Simulation summary

When orthorhombic ZnBe2S3 in No. 36 is calculated with r²SCAN+rVV10, the total magnetization per formula unit is 0.00 Bohr magnetons.
When Sc2SnO2 in I4/mmm is calculated with DFT-r2SCAN, the magnetic moment is 0.00 μB/formula unit.
We ran DFT-r2SCAN on tetragonal RbAg2P4 in No. 139 and found that its magnetic moment is 0.00 μB per formula unit.
When monoclinic Ho4Ni10Ga21 in No. 12 is calculated with DFT-r2SCAN (remark: 4f moments left out), the magnetic moment per formula unit is 0.00 μB.
When trigonal VCl3 in No. 162 is calculated with DFT (LDA) (remark: another spin order may be lower), the total magnetic moment is 2.0 μB/formula unit.
When tetragonal TiNb4C4 in No. 87 is calculated with DFT-r2SCAN (remark: the magnetic order is undecided), the total magnetic moment is 0.00 μB/formula unit.
We ran DFT (LDA) on hexagonal La3MnGaS7 in No. 173 (remark: not the ground state) and found that its total spin moment per formula unit is 5.00 μB.
When tetragonal Eu2Rh2Al8Si3Ge in No. 107 is calculated with DFT-r2SCAN (remark: another spin order may be lower), the total magnetic moment per formula unit is 13.72 μB.
When monoclinic CrMnB8 in No. 10 is calculated with MS2, the magnetic moment per formula unit is 0.74 μB.
We ran DFT-r2SCAN on tetragonal Fe2Pt3Ni in No. 123 and found that its net moment is 8.37 μB/formula unit.
We ran DFT-r2SCAN on AuTl5S2 in I4/mcm and found that its total spin moment is 0.00 μB/formula unit.
When orthorhombic NiTe2O5 in No. 60 is calculated with r²SCAN+U, the total magnetic moment is 0.00 μB per formula unit.
We ran HSE03 on orthorhombic CdFe2O4 in No. 74 and found that its magnetic moment per formula unit is 0.00 μB.
We ran r²SCAN+rVV10 on trigonal HgMo3Se6 in No. 164 and found that its total spin moment is 0.00 μB per formula unit.
We ran DFT-PBEsol on triclinic Cu12Ni2SiTe12 in No. 1 and found that its magnetic moment is 0.00 μB/formula unit.
We ran DFT-r2SCAN on monoclinic Ag3US4 in No. 13 and found that its total spin moment is 0.00 μB per formula unit.